DFT results

## P-4m2 Si3Ge(112) [diamond structure (110)] on F-43m ZnSe(110)
r2SCAN+rVV10 results
remark: not checked against measurements
valence band step from the substrate to the film: 0.94 eV
conduction band step from the substrate to the film: -0.38 eV

## P3̄m1 MgO₂H₂(0001) on top of P4₂/mnm MgF₂(110), coincidence cell 2
r2SCAN+rVV10 with HSE06 band edges results
valence band step from the substrate to the film: 5.35 eV
conduction band step from the substrate to the film: 2.26 eV

## Pnma ThS₂(001) on top of I4₁/amd GdVO₄(100)
r2SCAN+rVV10 with HSE06 band edges results
remark: 4f levels left out
valence band step from the substrate to the film: 3.33 eV
conduction band step from the substrate to the film: 0.521 eV

## P-4m2 InGaAs2(001) [zincblende (100)] on F-43m InAs(100), fit 4
r2SCAN+rVV10 results
remark: not checked against measurements
valence band step from the substrate to the film: 0.11 eV
conduction band step from the substrate to the film: 0.31 eV

## C2/c LaNbO4(010) on R-3m RbLaO2(10-14)
r2SCAN+rVV10 with HSE06 band edges results
valence band step from the substrate to the film: -1.23 eV
conduction band step from the substrate to the film: -0.71 eV

## R3̄m KDyS₂(101̄1) on top of Pmn2₁ Cu₃AsS₄(110)
r2SCAN+rVV10 with HSE06 band edges results
remark: 4f levels left out
valence band step from the substrate to the film: -0.835 eV
conduction band step from the substrate to the film: 1.36 eV

## Pmn2₁ Cu₂ZnSiS₄(010) on top of P6₃/mmc CaIn₂P₂(0001)
r2SCAN+rVV10 with HSE06 band edges results
valence band step from the substrate to the film: -1.30 eV
conduction band step from the substrate to the film: 0.254 eV

## R3̄c LaAlO₃(112̄0) on top of Fd3̄m Ca₂Nb₂O₇(110)
r2SCAN+rVV10 with HSE06 band edges results
valence band step from the substrate to the film: -0.573 eV
conduction band step from the substrate to the film: 1.74 eV

## R-3c GaF3(10-14) on P3221 SiO2(01-11), fit 2
r2SCAN+rVV10 with HSE06 band edges results
valence band step from the substrate to the film: -2.81 eV
conduction band step from the substrate to the film: -2.91 eV

## Pna2₁ ZnSiN₂(010) on top of Pmc2₁ AlGaN₂(100) [wurtzite (11-20)], coincidence cell 3
r2SCAN+rVV10 with HSE06 band edges results
valence band step from the substrate to the film: 0.0354 eV
conduction band step from the substrate to the film: 0.526 eV

## R3m MoS₂(0001) on top of C2/m AlNbO₄(001)
r2SCAN+rVV10 with HSE06 band edges results
valence band step from the substrate to the film: 2.57 eV
conduction band step from the substrate to the film: -1.14 eV

## Pm3̄m SrTiO₃(110) on top of P2₁/c Ba₂TiO₄(101̄)
r2SCAN+rVV10 with HSE06 band edges results
valence band step from the substrate to the film: 0.317 eV
conduction band step from the substrate to the film: -2.11 eV

## Pnma BaCl₂(100) on top of P2/c NiWO₄(010)
r2SCAN+rVV10 with HSE06 band edges results
valence band step from the substrate to the film: -0.71 eV
conduction band step from the substrate to the film: 1.66 eV

## Pbca PdS2(001) on Fm-3m LaN(100)
r2SCAN+rVV10 with HSE06 band edges results
valence band step from the substrate to the film: -0.41 eV
conduction band step from the substrate to the film: -0.15 eV

## Fm3̄m SrTe(100) on top of F4̄3m BP(100), coincidence cell 2
r2SCAN+rVV10 with HSE06 band edges results
valence band step from the substrate to the film: -0.724 eV
conduction band step from the substrate to the film: -0.477 eV

## F-43m ZnS(110) on Fm-3m Mg2Sn(110)
r2SCAN+rVV10 with HSE06 band edges results
valence band step from the substrate to the film: -1.70 eV
conduction band step from the substrate to the film: 1.67 eV

## R3̄m LaCuO₂(011̄2) on top of C2/m Ga₂O₃(100)
r2SCAN+rVV10 with HSE06 band edges results
valence band step from the substrate to the film: 1.68 eV
conduction band step from the substrate to the film: 1.33 eV

## Fm3̄m NaF(100) on top of Pa3̄ PtP₂(110)
r2SCAN+rVV10 with HSE06 band edges results
valence band step from the substrate to the film: -3.87 eV
conduction band step from the substrate to the film: 3.21 eV

## Fm-3m RbH(100) on P212121 KAs(001)
r2SCAN+rVV10 with HSE06 band edges results
valence band step from the substrate to the film: -1.86 eV
conduction band step from the substrate to the film: 0.70 eV

## Fm3̄m CeO₂(110) on top of Immm LiC(101)
r2SCAN+rVV10 with HSE06 band edges results
valence band step from the substrate to the film: -0.36 eV
conduction band step from the substrate to the film: -1.52 eV

## C2/c Ta₂O₅(110) on top of I4̄2d CuInSe₂(101), coincidence cell 2
r2SCAN+rVV10 with HSE06 band edges results
valence band step from the substrate to the film: -2.71 eV
conduction band step from the substrate to the film: 1.23 eV

## Ia3̄ Dy₂O₃(110) on top of Fm3̄m ZrO₂(110)
r2SCAN+rVV10 with HSE06 band edges results
remark: 4f levels left out
valence band step from the substrate to the film: -0.457 eV
conduction band step from the substrate to the film: 0.0395 eV

## P2/c NiWO₄(120) on top of R3̄c ScBO₃(101̄1)
r2SCAN+rVV10 with HSE06 band edges results
valence band step from the substrate to the film: 0.73 eV
conduction band step from the substrate to the film: -1.70 eV

## Pnma TlAgTe(101) on top of P2₁ HfZrO₄(102) [ferroelectric hafnia (210)]
r2SCAN+rVV10 with HSE06 band edges results
valence band step from the substrate to the film: 3.12 eV
conduction band step from the substrate to the film: -1.72 eV